First-principles data

HSE06 predicts that the phosphorus 2p3/2 core state in Sr3P2F [#15] has an EB referred to the valence-band maximum (VBM) of 126.99 eV.

r²SCAN gives KNaS [Pnma] an E_f of -1.3 eV/atom.

r²SCAN predicts that strontium calcium ruthenium oxide (SrCaRu2O6) [#26] has a Drude plasma energy ħΩ_p of 2.57 eV, a square root of the mean-square Fermi velocity of 3.23 ×10⁵ m/s, a product of electrical resistivity ρ and carrier mean free path λ of 25.7 ×10⁻¹⁶ Ω m², a minimum plasma frequency of 2.46 eV, a largest principal value of ωp of 2.68 eV and a best-axis ρλ of 24.0 ×10⁻¹⁶ Ω m².

GGA-PBEsol predicts that sodium lanthanum zirconium oxide (NaLaZr2O6) [#123] has an atomic volume of 14 Å³ per atom.

r2SCAN + SOC predicts that p-type carriers in palladium indium arsenide (Pd5InAs) [#123] (remark: The undoped crystal's own electrons and holes change the coefficient by 10 μV/K or more up to 10²⁰ per cm³ at 300 K, up to 10²¹ at 600 K and up to 10²¹ at 900 K, and the second set's often at heavier doping and lower temperature too. Those values, of which some even have their sign reversed, hang on the overlap, and on giving electrons and holes the same relaxation time. r2SCAN can close a real gap) has a (S²σ/τ)_max at T = 300 K of 0.35 ×10¹⁰ W/(m K² s), a (S²σ/τ)_max at T = 600 K of 1.5 ×10¹⁰ W/(m K² s) and a (S²σ/τ)_max at T = 900 K of 3.2 ×10¹⁰ W/(m K² s).

HSE06 gives AgMo3O6(PO4)2(100) [#11] (outermost layer Ag, subsurface O, from the bulk band edges) a surface electron affinity χ of 4.7 eV.

r2SCAN+U predicts that MoP2O7 [P21/c] has an energy above the convex hull of 0.0 meV per atom and a crystallographic density Dx of 3.30 g cm⁻³.

HSE06 + SOC gives p-type carriers in ZrP2Se6 [#146] a thermoelectric power (TEP) at 300 K with doping of 1e+18 per cubic centimetre of 646 uV/K, a thermoelectric power (TEP) at 300 K with doping of 1e+19 per cubic centimetre of 448 uV/K, a thermoelectric power (TEP) at 300 K with doping of 1e+20 per cubic centimetre of 255 uV/K and a thermoelectric power (TEP) at 300 K with doping of 1e+21 per cubic centimetre of 91 uV/K.

r²SCAN predicts that ZrTa2C3 [P63/mmc] has an E_f of -0.8 eV/atom.

r2SCAN + SOC predicts that holes in Ag2HgSnTe2Se2 [Fmm2] (remark: The undoped crystal's own electrons and holes change the coefficient by 10 μV/K or more up to 10¹⁹ per cm³ at 300 K, up to 10²⁰ at 600 K and up to 10²⁰ at 900 K, and the second set's often at heavier doping and lower temperature too. Those values, of which some even have their sign reversed, hang on the overlap, and on giving electrons and holes the same relaxation time. r2SCAN can close a real gap. HSE06 gives these bands a gap of 0.12 eV) has a thermoelectric power (TEP) at 600 K with doping of 1e+18 per cubic centimetre of -32 uV/K, a thermoelectric power (TEP) at 600 K with doping of 1e+19 per cubic centimetre of 7 uV/K, a thermoelectric power (TEP) at 600 K with doping of 1e+20 per cubic centimetre of 160 uV/K and a thermoelectric power (TEP) at 600 K with doping of 1e+21 per cubic centimetre of 92 uV/K.

HSE06 gives ZrSeS [#156] a calculated min. direct gap of 2.05 eV, a calculated E_gap with SO coupling of 1.19 eV and a calculated lowest direct energy gap with spin–orbit effects of 1.91 eV. Measurements on ZrSeS (P-3m1) find a band gap of 1.46 eV (single crystal, n-type, approximate).

r²SCAN gives sodium mercury fluoride (NaHg6F12) [#148] a Hg 5d partial density of states at the Fermi level per eV per Hg atom of 0.001 and a F 2p partial density of states at the Fermi level per eV per F atom of 0.027.

r²SCAN gives gallium niobate (GaNbO4) [#30] (at 300 kelvin) a median mean free path of heat-carrying phonons of 21 nm, a κ-weighted median phonon speed of 3.3 km/s and a median lifetime of heat-carrying phonons of 4.9 ps.

r2SCAN with HSE06 band edges gives a S_F center in Zr(PO4)F [#15] (remark: further charges may be stable) an emission bandwidth at 300 K for electron capture by a center of charge 0 of 0.73 eV.

r2SCAN+rVV10 predicts that Li(NH3)2Br [#15] has a CBM effective mass of 0.47 m0.

r2SCAN+rVV10 gives the (110) facet of potassium indium arsenide (K3InAs2) [#72] a surface energy of 0.4 J m⁻².

r²SCAN gives amorphous Ti48La35Nb17 oxide (remark: a learned potential made the glass) a DC dielectric constant of 25.750.

r2SCAN+rVV10 gives the Mg-Au-Bi compound Mg10AuBi4 [#87] an average Bader charge of Mg of 1.47 e, an average Bader charge of Au of -4.55 e and an average Bader charge of Bi of -2.54 e.

r2SCAN with HSE06 band edges predicts that a Cd_Cs center in CsCdP3O9 [#62] has a (+/0) level relative to the valence band maximum of 3.76 eV, a (+/0) level's depth below the conduction band minimum of 2.67 eV, a (0/-) level relative to the valence band maximum of 4.35 eV and a (0/-) level's depth below the conduction band minimum of 2.07 eV.

r2SCAN+rVV10 predicts that Li2Ba2USe5 [C2/m] has an electron DOS mass mde of 7.9 m0, an effective density of states at the conduction band edge at 300 K of 5.6e+20 per cm³, an energy of the next same-spin conduction band above the lowest conduction band of 0.20 eV, an effective mass of holes of 1.6 m0, a valence-band density-of-states effective mass of 2.3 m0 and an effective density of states in the valence band at 300 K of 8.8e+19 per cm³.

r2SCAN, intrinsic part, bands filled at 300 K gives rhodium palladium germanide (Rh4Pd5Ge) [#83] a spin-Hall conductivity (SHC) at the r²SCAN level of 520 ħ/e S/cm and a SHC for spin along the spin-current direction (r2SCAN) of 283 ħ/e S/cm.

r2SCAN+U gives bismuth manganese chromium oxide (Bi2MnCrO6) [#1] a total magnetic moment per atom of 0.7 μB/atom.

r2SCAN+rVV10 predicts that SiO2-Na2O-B2O3 glass (molar ratio 78.8:18.2:3) (remark: a learned potential made the glass) has a κ_min (Cahill-Pohl, 300 K) of 1.0 W/(m K), a Cahill-Pohl minimum thermal conductivity at high temperature of 1.1 W/(m K), a P-wave velocity VP of 5.34 km/s and a transverse acoustic velocity of 3.19 km/s.

HSE06 + SOC gives conduction electrons in barium zinc bismuth antimonide (Ba2ZnBiSb) [#36] a peak thermoelectric power factor per relaxation time at 300 K for a thermopower magnitude of 100 μV/K or more of 1.1 ×10¹⁰ W/(m K² s) and a peak thermoelectric power factor per relaxation time at 600 K for a thermopower magnitude of 100 μV/K or more of 8.9 ×10¹⁰ W/(m K² s).

r²SCAN gives zirconium nickel tin (ZrNiSn) [#186] a small-sphere absorption in water over the 400–700 nm range of 10 μm²/μm³ and a small-sphere absorption in water over the 700–1350 nm range of 3.0 μm²/μm³.

r²SCAN predicts that the V-Ag-Au compound VAg4Au4 [#139] has a crystallographic density Dx of 13.58 g cm⁻³, an energy relative to competing phases of 68 meV per atom, a cohesive energy of 3.35 eV/atom and a total DOS at the Fermi energy of 0.49 per eV per atom.

r²SCAN gives C15 CaPt2 [Fd-3m] a reflectance at a wavelength of 450 nm of 52 %, a reflectance at a wavelength of 550 nm of 59 %, a reflectance at a wavelength of 633 nm of 59 % and a reflectance at a wavelength of 650 nm of 61 %.

r2SCAN with HSE06 band edges predicts that a W_Ta center in lithium tantalum niobium oxide (Li8TaNb7O24) [#146] (remark: further charges may be stable) has a zero-phonon line energy E_ZPL for capture of a hole by the defect with charge 0 of 4.21 eV, a reorganization energy for hole capture by the q = 0 defect of 0.65 eV, a mean phonon energy Eph for capture of a hole by the 0 charge state of 65 meV, a lower bound on the electron–phonon coupling strength (Huang–Rhys S) for hole capture at defect charge 0 of 10.0, a classical barrier height Eb for nonradiative h⁺ capture at q = 0 of 4.86 eV and a luminescence band maximum for radiative capture of a hole by the defect with charge 0 of 3.56 eV.

r²SCAN predicts that ZrSn(PO4)2 [#12] has a mean Bader atomic volume of zirconium of 10.0 Å^3, a mean Bader atomic volume of tin of 20.9 Å^3, a mean Bader atomic volume of phosphorus of 2.8 Å^3 and a mean Bader atomic volume of oxygen of 16.1 Å^3.

r2SCAN+U+rVV10 predicts that magnesium vanadium bromide (MgVBr4) [#10] has an electron effective mass m* (in-plane) of 3.9 m0, an electron DOS mass mde of 11 m0, an effective density of states at the conduction band edge at 300 K of 9.8e+20 per cm³, an energy of the next same-spin conduction band above the lowest conduction band of 0.01 eV, an effective mass of holes of 9.6 m0 and an in-plane hole effective mass m*h,∥ of 7.6 m0.

r²SCAN gives SrSeF [#71] a small-sphere absorption in water over the 400–700 nm range of 4.3 μm²/μm³ and a small-sphere absorption in water over the 700–1350 nm range of 0.02 μm²/μm³.

r2SCAN shifted to the HSE06 gap gives Ag2GeS3 [Cc] a refractive index at 589 nm in a direction 12° from the a axis of 2.82, a refractive index at 589 nm at 27° to the c axis of 2.99 and an index of refraction for b-polarized light (589 nm) of 3.03.